First-principles data

We ran MACE-MPA-0 (machine-learned potential) on Ga5NAs4 in I-4, no. 82 and found that its unit cell volume is 415.4 Å³ and its number of atoms in the cell is 20.